MACE-MPA-0 (a learned potential that was trained on PBE), at its own relaxed structure and not DFT's run on pyrite-type MnS₂ finished: conventional cell volume = 218.0 Å³, number of formula units Z = 4
r2SCAN run on Ba₂AcBiO₆ [Fm3̄m, no. 225] finished: unit cell volume = 722.8 Å³, number of atoms in the cell = 40
PBEsol run on beta-BaCu₂S₂ finished: unit cell volume (Z = 2) = 185.2 Å³
LAK run on YLF (LiYF₄) finished: conventional cell volume (Z = 4) = 288.5 Å³
PET-OMAD-S (machine-learned potential) run on CaCu₂SiS₂Se₂ [Fmm2, no. 42] finished: unit cell volume = 655.8 Å³, number of atoms in the cell = 32, volume per atom = 20.49 Å³
LDA run on Ca3Sn2PbSe6 [C2/m] finished: cell volume (Z = 2) = 622.6 Å³
r2SCAN run on Ba₂CuSn₂F₁₄ [C2/c, no. 15] finished: volume of the conventional unit cell (Z = 4) = 1167 Å³
TM run on Nb₈Al [C2/m, no. 12] finished: unit cell volume = 316.9 Å³, number of formula units Z = 2
SevenNet-l3i5 (machine-learned potential) run on Ca₄InSnGe₄ [P4/m, no. 83] finished: unit cell volume (Z = 1) = 246.4 Å³
MACE-MPA-0 (machine-learned potential) run on LiCaBi [F4̄3m, no. 216] finished: volume of the unit cell = 371.7 Å³, number of atoms in the cell = 12
PBEsol run on Zr₄Al₃C₆ [P6₃/mmc, no. 194] finished: conventional cell volume = 315.6 Å³, number of formula units Z = 2
HSE06 run on kesterite CuAgZnSnS₄ finished: cell volume (16 atoms) = 346.9 Å³
SevenNet-0 (machine-learned potential) run on Pb₃In₂O₅Se [P4/mmm, no. 123] finished: volume of the conventional unit cell = 199.9 Å³, number of formula units Z = 1
PBE run on Ba₃Ho₄O₉ [R32, no. 155] finished: unit cell volume (hexagonal axes) = 822.2 Å³, number of formula units Z = 3
PBEsol run on LaCo₂Ag [P4/mmm, no. 123] finished: unit cell volume = 65.07 Å³, number of formula units Z = 1, volume per atom = 16.27 Å³
PBEsol run on Cs₂CdF₄ [I4/mmm, no. 139] finished: unit cell volume (Z = 2) = 291.3 Å³, volume per atom = 20.80 Å³
r2SCAN run on GeAs [C2/m] finished: unit cell volume = 618.7 Å³, number of formula units Z = 12, volume per atom = 25.78 Å³
r2SCAN run on Cs₂Ag₂Cd₂Te₃Se [C2, no. 5] finished: unit-cell volume = 663.8 Å³, number of atoms in the cell = 20
PET-MAD-S 1.6 (machine-learned potential) run on vacancy-ordered double perovskite Rb₂WCl₆ [Fm3̄m, no. 225] finished: unit-cell volume (36 atoms) = 972.9 Å³, volume per atom = 27.03 Å³
r2SCAN run on Co₃GeSi₅ [Imm2, no. 44] finished: volume of the conventional unit cell = 230.6 Å³, number of atoms in the cell = 18
PBEsol run on SnTe₂ [P3̄m1, no. 164] finished: volume of the unit cell (3 atoms) = 90.39 Å³
r2SCAN run on Sr₃Ni₄In₄ [I4̄3m, no. 217] finished: conventional cell volume = 495.9 Å³, number of formula units Z = 2, volume per atom = 22.54 Å³
vdW-DF2 run on YTeBr [P4/nmm, no. 129] finished: cell volume (6 atoms) = 181.8 Å³, volume per atom = 30.30 Å³
PET-OMat-S+D3(BJ) (machine-learned potential) run on HfO2 [Pca21] finished: unit cell volume = 132.8 Å³, number of formula units Z = 4
LDA run on Li₆CuGa [P6̄m2, no. 187] finished: volume of the unit cell (8 atoms) = 116.3 Å³
r2SCAN run on LaFeNi₂ [P6₃/mmc, no. 194] finished: unit cell volume (8 atoms) = 143.1 Å³
WC run on alpha-cristobalite GeO₂ finished: unit-cell volume = 179.4 Å³, number of formula units Z = 4
r2SCAN run on TaNb₂Sn [P4/nmm, no. 129] finished: unit cell volume = 152.6 Å³, number of formula units Z = 2
HSE06 run on AgGaSe₂ [Ibam, no. 72] (remark: doubtful: it relaxed to a cell whose proportions differ from the given one's by over 8%) finished: volume of the conventional unit cell (16 atoms) = 421.1 Å³
r2SCAN+rVV10 run on NaMgSb [F4̄3m, no. 216] finished: volume of the conventional unit cell = 330.5 Å³, number of atoms in the cell = 12
vdW-DF-cx run on α-N [Pa-3] finished: volume of the conventional unit cell (8 atoms) = 167.9 Å³, volume per atom = 20.98 Å³
HSE03 run on AuCu₂AsTe₄ [I4̄2m, no. 121] finished: unit cell volume (16 atoms) = 446.2 Å³